* C₃ScZr₃ in C2/m: r2SCAN+rVV10 ΔH_f -0.88 eV per atom
* LiAgMgCl4 in Imma: r2SCAN shifted to the HSE06 gap long-wavelength index of refraction 1.74, ε_∞ 3.02, refractive index n (λ = 589 nm) 1.76, Δn(λ → ∞) 0.016, birefringence at 589 nm 0.017, Abbe number V_d 43
* Ba₃Ir₂O₁₂Y₂ in Pn3̄m: r2SCAN energy lowering from the trial's own spin structure to the most stable one found, whether collinear or non-collinear 6.6 meV per magnetic atom, energy lowering due to spin noncollinearity with the structure frozen 2.9 meV per magnetic atom, angle between moments on the nearest non-collinearly aligned neighbours 123 degrees, E(lowest collinear) − E(noncollinear) 2.8 meV per magnetic atom, noncoplanar stabilization energy relative to the most stable coplanar or collinear spin configuration 2.8 meV per magnetic atom, net magnetization μ₀M with unconstrained spin directions 0.00 T
* MgOScZr₂ in P4/mmm: r2SCAN resistivity × MFP, worst axis 20.4 ×10⁻¹⁶ Ω m²
* AsIn₂P in P4̄m2, substitutional neodymium on the indium site, defect formation energy minimized over growth conditions: r2SCAN+rVV10 with HSE06 band edges defect formation energy E^f for a mid-gap Fermi level 1.83 eV
* PbLaO in P4/nmm: HSE06 theoretical band gap with SOC 0.00 eV
* Ca2Ni in Cmcm, (001) surface, 9.9 Å film: HSE06 theoretical bandgap energy 0.00 eV
* Ba2Zn4Al3Sn in P-4m2: r2SCAN EFG V_zz (Ba) 3.45 ×10²¹ V/m², EFG asymmetry parameter η at the Ba site 0.76, abs(C_Q) for Ba 19.7 MHz, highest ν_NQR(Ba) 10.7 MHz, EFG V_zz (Sn) -14.1 ×10²¹ V/m², EFG asymmetry parameter η at the Sn site 0.00
* AuFr₂HO in P2₁/m: r2SCAN+rVV10 EFG V_zz (O) 14.0 ×10²¹ V/m², EFG asymmetry parameter η at the O site 0.03, abs(C_Q) for O 8.64 MHz, highest ν_NQR(O) 2.59 MHz, EFG V_zz (H) 4.38 ×10²¹ V/m², EFG asymmetry parameter η at the H site 0.01
* Ca₂Sr in P3̄m1: r2SCAN EFG V_zz (Sr) -1.56 ×10²¹ V/m², EFG asymmetry parameter η at the Sr site 0.00, abs(C_Q) for Sr 11.5 MHz, highest ν_NQR(Sr) 1.92 MHz, EFG V_zz (Ca) 0.24 ×10²¹ V/m², EFG asymmetry parameter η at the Ca site 0.00
* AlGa₂In₃P₆ in P4̄m2: GFN1-xTB (tight binding) lowest zone-centre optic mode frequency (negative when imaginary) 45.44 cm^-1
* BeHgS₂ in I4̄2d, beryllium-site vacancy, defect formation energy minimized over growth conditions: r2SCAN with HSE06 band edges (remark: further charges may be stable) formation energy at the VBM for charge state +4 -0.03 eV, formation energy at the VBM for charge state +3 0.14 eV, formation energy at the VBM for charge state +2 0.22 eV, formation energy at the VBM for charge state +1 1.25 eV, formation energy at the VBM for charge state 0 1.79 eV, formation energy at the VBM for charge state -2 3.71 eV
* Au₄LaMgSn₂ in R3̄m: r2SCAN EFG V_zz (La) 2.52 ×10²¹ V/m², EFG asymmetry parameter η at the La site 0.00, abs(C_Q) for La 12.6 MHz, highest ν_NQR(La) 2.69 MHz, EFG V_zz (Mg) 0.80 ×10²¹ V/m², EFG asymmetry parameter η at the Mg site 0.00
* VFe4Zn in F-43m: r2SCAN saturation magnetization 1.07 T, degree of spin polarisation at the Fermi energy 9 %
* KAuS2 in P4/mbm: DSH theoretical bandgap energy 2.55 eV
* titanium orthosilicate in F4̄3m: r2SCAN effective mass of electrons 4.40 m₀